Computed values

* glassy Sn0.79W0.13Ga0.08O2.09: r2SCAN (remark: a learned potential made the glass) ε_s 13.348
* glassy Ta0.67Si0.17Ti0.16O2.335: r2SCAN (remark: a learned potential made the glass) ε_s 16.817
* amorphous Al78Y12B10 oxynitride with 50% N: r2SCAN (remark: a learned potential made the glass) ε_s 9.85
* amorphous Al67Y33 oxynitride with 28% N: r2SCAN (remark: a learned potential made the glass) ε_s 13.627
* glassy Sn0.49Al0.26Si0.16Zn0.09O1.78: r2SCAN (remark: a learned potential made the glass) ε_s 10.590
* glassy AlSiBaOxNy (Al:Si:Ba = 58:35:7, O:N = 60:40): r2SCAN (remark: a learned potential made the glass) ε_s 8.86
* glassy Al0.48Si0.38Hf0.14O1.76: r2SCAN (remark: a learned potential made the glass) ε_s 7.498
* glassy Zr0.38La0.29Hf0.19Nb0.14O1.925: r2SCAN (remark: a learned potential made the glass) ε_s 22.636
* glassy AlMgBOxNy (Al:Mg:B = 68:23:9, O:N = 91:9): r2SCAN (remark: a learned potential made the glass) ε_s 8.044
* glassy Ta0.7Al0.13Si0.09Sc0.08O2.245: r2SCAN (remark: a learned potential made the glass) ε_s 15.144
* glassy Ta0.71Ba0.29O2.065: r2SCAN (remark: a learned potential made the glass) ε_s 16.663
* glassy Si0.79Ca0.21O1.79: r2SCAN (remark: a learned potential made the glass) ε_s 5.722
* amorphous Al51Si39K10 oxide: r2SCAN (remark: a learned potential made the glass) ε_s 6.004
* amorphous Si88La12 oxide: r2SCAN (remark: a learned potential made the glass) ε_s 6.304
* glassy HfLaOxNy (Hf:La = 90:10, O:N = 67:33): r2SCAN (remark: a learned potential made the glass) ε_s 23.7
* amorphous Si68Al21B11 oxide: r2SCAN (remark: a learned potential made the glass) ε_s 4.302
* glassy Ge0.39Sb0.28Te0.13Se0.2: r2SCAN (remark: a learned potential made the glass) ε_s 27.245
* glassy Ge0.17Se0.55S0.28: r2SCAN (remark: a learned potential made the glass) ε_s 6.76
* amorphous Hf57Al38Ti5 oxide: r2SCAN (remark: a learned potential made the glass) ε_s 14.890
* glassy Si0.78Sr0.16Na0.06O1.75: r2SCAN (remark: a learned potential made the glass) ε_s 5.78
* amorphous Zr94Al6 oxide: r2SCAN (remark: a learned potential made the glass) ε_s 23.427